Computed values

Formula & Space group & Method & Volume [Å³/atom] \\
\hline
TiVGe & I4/mmm, No. 139 & r2SCAN meta-GGA & 15.1 \\